Simulation summary

compound; symmetry; functional; remark; result
SiSe2O6; P-3, No. 147; r2SCAN; -; "unit-cell volume (9 atoms) 119.6 Å³; volume per atom 13.29 Å³"
BaAg2Se2; I4/mmm; r2SCAN; -; "unit cell volume (Z = 2) 250.4 Å³; volume per atom 25.04 Å³"
Ru2HfAs2; I4/mmm, No. 139; HSE06; -; unit cell volume (Z = 2) 161.0 Å³
InCu2AuCo2; P3m1, No. 156; PET-OMat-S (machine-learned potential); -; "cell volume 83.79 Å³; number of atoms in the cell 6"
SnIn3Au2; P-4m2, No. 115; HSE06; -; "volume of the conventional unit cell 145.1 Å³; number of formula units Z 1"
SnO2; P42/nmc, No. 137; r2SCAN; -; "unit cell volume 68.57 Å³; number of atoms in the cell 6; volume per atom 11.43 Å³"
Co2La3C3; Cm, No. 8; r2SCAN; -; "unit cell volume 287.5 Å³; number of formula units Z 2"
HgPb4SeTe4; I4/mmm, No. 139; WC; -; "volume of the conventional unit cell (20 atoms) 633.3 Å³; volume per atom 31.66 Å³"
CoZn23Cd8Te32; P-42m, No. 111; r²SCAN+rVV10; -; "conventional cell volume 1894 Å³; number of atoms in the cell 64; volume per atom 29.59 Å³"
NiTiSi; P4/nmm, No. 129; PBE; -; "cell volume 80.82 Å³; number of formula units Z 2; volume per atom 13.47 Å³"
CuCrF5; C2/c; r²SCAN+U; -; "unit cell volume 338.5 Å³; number of atoms in the cell 28"
InCdRbBr6; P312, No. 149; optPBE-vdW; -; "unit cell volume 330.6 Å³; number of atoms in the cell 9"
ZrHfPb2O6; P4/mmm, No. 123; MACE-MPA-0 (machine-learned potential); -; "volume of the conventional unit cell (10 atoms) 146.4 Å³; volume per atom 14.64 Å³"
ReUB4; P-3m1, No. 164; r2SCAN; -; "cell volume 122.3 Å³; number of atoms in the cell 12"
LaYPt2; Amm2; PBEsol; -; "cell volume V 183.2 Å³; number of atoms in the cell 8"
PbCsBr3; I4/mcm, No. 140; PBEsol; -; "unit-cell volume (20 atoms) 784.0 Å³; volume per atom 39.20 Å³"
CoMoV3Ti3; Fmmm, No. 69; PBEsol; -; unit cell volume (64 atoms) 895.9 Å³
In6Pt4Ba; I-42m, No. 121; PET-MAD-S 1.6 (machine-learned potential); -; cell volume V (Z = 2) 507.0 Å³
AuRb3I2; Immm, No. 71; r²SCAN+rVV10; -; "cell volume 551.9 Å³; number of atoms in the cell 12"
C7H5Cl2N3; P-1, No. 2; r²SCAN+rVV10; -; conventional cell volume (34 atoms) 393.4 Å³
MgI2O6; P21, No. 4; MACE-MPA-0+D3(BJ) (machine-learned potential); -; "unit cell volume 261.3 Å³; number of atoms in the cell 18; volume per atom 14.51 Å³"
RbF; Fm-3m, No. 225; SevenNet-0 (machine-learned potential); -; "cell volume 187.8 Å³; number of formula units Z 4; volume per atom 23.48 Å³"
Y2RuO6; P-1; r2SCAN; -; unit cell volume (Z = 2) 223.6 Å³
TiVO4; C2221; PBE0; -; cell volume (24 atoms) 267.1 Å³
Mn2Cd5O8; Immm, No. 71; r²SCAN+U; -; "unit-cell volume 388.5 Å³; number of atoms in the cell 30"
Cu2Mg2O3; P2; r2SCAN; -; "unit cell volume (77 atoms) 813.9 Å³; volume per atom 10.57 Å³"
CsLi2Cl3; P-4m2; PET-OMAD-S (machine-learned potential); -; "unit cell volume 146.9 Å³; number of atoms in the cell 6"
MnLiK2H6; P-3m1, No. 164; r²SCAN+rVV10; -; "unit-cell volume 130.8 Å³; number of atoms in the cell 10; volume per atom 13.08 Å³"
CSi5; Amm2; r2SCAN; -; "volume of the unit cell 400.7 Å³; number of atoms in the cell 24"
PtCoBa2N; P4/mmm, No. 123; TM; "not the ground state; doubtful"; "unit cell volume 110.5 Å³; number of formula units Z 1"
Au3PO4; P-43m, No. 215; PBEsol; -; "volume of the conventional unit cell (Z = 1) 114.9 Å³; volume per atom 14.37 Å³"
AlMg2SrN3; Pnnm, No. 58; r2SCAN; -; unit cell volume (Z = 4) 369.0 Å³